{"formula": "Hf4Co2C", "sg": "Fd-3m", "xc": "PBE", "net magnetic moment [μB/formula unit]": 0.00}
{"formula": "Ti2NiAs", "sg": "R3m", "xc": "PBE", "net moment [μB/formula unit]": 0.00}
{"formula": "orthorhombic Cs₂TeO₄", "sg": "Pnma", "xc": "r²SCAN+rVV10", "net moment per formula unit [μB]": 0.00}
{"formula": "rhombohedral BaPb(BO₃)₂", "sg": "R-3", "xc": "r²SCAN+rVV10", "magnetic moment per formula unit [μB]": 0.00}